Calculated properties

* LaNiSb (No. 186): r2SCAN computed energy band gap 0.00 eV